Computed values

Within r²SCAN, K3Yb(PO4)2 (No. 12) is found to have an atomic volume of 15 Å3/atom.
Within r²SCAN, Ag5F3Br2 (No. 12) is found to have a formation energy per atom of -0.9 eV per atom.
SrCaTa3NbSi8O28 (No. 1) was studied in r²SCAN, where its ρ equals 4.01 g/cm3, its ΔE vs. competing phases equals 38 meV/atom and its cohesion energy equals 6.68 eV per atom.
BaSrAg2Ga2 (No. 164) was studied in MACE-MPA-0 (machine-learned potential), where its bulk modulus equals 32 GPa.
Within r²SCAN, sodium hexachlororhodate(III) (Na3RhCl6) (No. 163) is found to have a Pugh's ratio B/G of 2.39, a longitudinal speed of sound of 3.66 km/s, a vt of 1.90 km/s, an average sound velocity of 2.12 km/s, a θD of 219 K and a minimum lattice thermal conductivity of 0.50 W/mK.
Within r²SCAN, cubic potassium hexafluorosilicate (No. 225) is found to have a bulk modulus of 25 GPa.
Within r²SCAN, WTi2SiC4 (No. 156) is found to have a lowest zone-centre optic mode frequency (negative when imaginary) of 94.85 cm-1.
Within r2SCAN+U, Mg4VO5(110) surface (No. 87) (outermost layer half a plane of VO, subsurface MgO, from the bulk band edges) is found to have a surface ionization potential (IP) of 2.6 eV.
Within r²SCAN, yttrium palladium bismuthide (YPdBi) (No. 186) is found to have an interband ε2 at 0.5 eV of 16, an interband ε2 at 0.75 eV of 20, an interband ε2 at 1 eV of 15, an interband ε2 at 1.25 eV of 12, an interband ε2 at 1.5 eV of 12 and an interband ε2 at 2 eV of 16.
Within r2SCAN+rVV10, Cs12Cd13Te22 (No. 3) (remark: the magnetic order is undecided) is found to have a magnetic moment of 0.0 μB/atom.
Interstitial Mg in SrMg2N2 (No. 164) (in the growth limit that most favours this defect) was studied in r2SCAN with HSE06 band edges (remark: further charges may be stable), where its formation energy with the Fermi level at midgap equals 2.15 eV.
A neutral As vacancy (next to 3 Ir and 6 Zr) in ZrIrAs (P31m) (27-atom cell, from the pure elements) was studied in HSE (remark: doubtful: it includes the strain energy of another functional's geometry), where its E_form equals 2.8 eV.
LiC5H3O4N2·H2O (No. 1) was studied in r2SCAN+rVV10, where its energy above hull (E_hull) equals 84 meV/atom, its cohesion energy equals 5.06 eV per atom and its ρ equals 1.82 g/cm3.
CdHg5S2Se4 (No. 1) (+1% (001) biaxial strain) was studied in optPBE-vdW (remark: without LO-TO splitting), where its maximum zone-center phonon frequency (no LO-TO splitting) equals 241 cm-1.
Zn2NF (Pna21) was studied in r²SCAN, where its average QTAIM charge of Zn equals 1.15 e, its average QTAIM charge of N equals -1.48 e and its average QTAIM charge of F equals -0.81 e.
Within r²SCAN, LaAu2Al4Ge (No. 129) is found to have a Re(ε) at 633 nm of 5.9 and an absorptive part ε2 of the complex permittivity for 633 nm light of 17.